DFT results

When hexagonal ZrMn6Sn6 (#191) is calculated with r2SCAN, the isochoric molar heat capacity at 50 K is 117 J/(mol K), the isochoric molar heat capacity at 100 K is 231 J/(mol K), the isochoric molar heat capacity at 200 K is 295 J/(mol K), the isochoric molar heat capacity at 298 K is 311 J/(mol K), the isochoric molar heat capacity at 600 K is 321 J/(mol K) and the isochoric molar heat capacity at 1000 K is 322 J/(mol K).

When monoclinic PtTe2F (#12) is calculated with r2SCAN+rVV10, the isochoric molar heat capacity at 50 K is 35.2 J/(mol K), the isochoric molar heat capacity at 100 K is 68.8 J/(mol K), the isochoric molar heat capacity at 200 K is 89.2 J/(mol K), the isochoric molar heat capacity at 298 K is 94.4 J/(mol K), the isochoric molar heat capacity at 600 K is 98.4 J/(mol K) and the isochoric molar heat capacity at 1000 K is 99.2 J/(mol K).

We ran r2SCAN on orthorhombic WPt2 (#71) and found that its isochoric molar heat capacity at 50 K is 26.7 J/(mol K), its isochoric molar heat capacity at 100 K is 55.2 J/(mol K), its isochoric molar heat capacity at 200 K is 69.0 J/(mol K), its isochoric molar heat capacity at 298 K is 72.0 J/(mol K), its isochoric molar heat capacity at 600 K is 74.1 J/(mol K) and its isochoric molar heat capacity at 1000 K is 74.7 J/(mol K).

When tetragonal Ba2CuTeO6 (#139) is calculated with r2SCAN, the isochoric molar heat capacity at 50 K is 44 J/(mol K), the isochoric molar heat capacity at 100 K is 105 J/(mol K), the isochoric molar heat capacity at 200 K is 173 J/(mol K), the isochoric molar heat capacity at 298 K is 205 J/(mol K), the isochoric molar heat capacity at 600 K is 236 J/(mol K) and the isochoric molar heat capacity at 1000 K is 244 J/(mol K).

When trigonal FePd2O6 (#162) is calculated with r2SCAN+rVV10, the isochoric molar heat capacity at 50 K is 18.0 J/(mol K), the isochoric molar heat capacity at 100 K is 52.2 J/(mol K), the isochoric molar heat capacity at 200 K is 121.5 J/(mol K), the isochoric molar heat capacity at 298 K is 163.8 J/(mol K), the isochoric molar heat capacity at 600 K is 206.1 J/(mol K) and the isochoric molar heat capacity at 1000 K is 217.8 J/(mol K).

We ran r2SCAN on ussingite (Na2AlSi3O8(OH)) and found that its isochoric molar heat capacity at 50 K is 38 J/(mol K), its isochoric molar heat capacity at 100 K is 104 J/(mol K), its isochoric molar heat capacity at 200 K is 194 J/(mol K), its isochoric molar heat capacity at 298 K is 250 J/(mol K), its isochoric molar heat capacity at 600 K is 334 J/(mol K) and its isochoric molar heat capacity at 1000 K is 371 J/(mol K).

We ran r2SCAN+U+rVV10 on vacancy-ordered double perovskite Cs2WCl6 (#225) and found that its isochoric molar heat capacity at 50 K is 97.2 J/(mol K), its isochoric molar heat capacity at 100 K is 158.4 J/(mol K), its isochoric molar heat capacity at 200 K is 200.7 J/(mol K), its isochoric molar heat capacity at 298 K is 213.3 J/(mol K), its isochoric molar heat capacity at 600 K is 221.4 J/(mol K) and its isochoric molar heat capacity at 1000 K is 223.2 J/(mol K).

When orthorhombic K3CrO4 (#42) is calculated with r2SCAN+U, the isochoric molar heat capacity at 50 K is 47.2 J/(mol K), the isochoric molar heat capacity at 100 K is 98.4 J/(mol K), the isochoric molar heat capacity at 200 K is 143.2 J/(mol K), the isochoric molar heat capacity at 298 K is 164.0 J/(mol K), the isochoric molar heat capacity at 600 K is 187.2 J/(mol K) and the isochoric molar heat capacity at 1000 K is 195.2 J/(mol K).